Simulation summary

formula	symmetry	method	result
L12 AuAg3	#221	RPBE	volume of the unit cell (Z = 1) 73.34 Å³; volume per atom 18.34 Å³
InNaCs2H6	#225	r²SCAN	unit-cell volume 694.1 Å³; number of atoms in the cell 40
Zr6MoCu	Pmmm	BEEF-vdW	unit cell volume (8 atoms) 166.2 Å³; volume per atom 20.77 Å³
Ga5InN6	#8	PET-MAD-S 1.6 (machine-learned potential)	volume of the unit cell (24 atoms) 288.7 Å³; volume per atom 12.03 Å³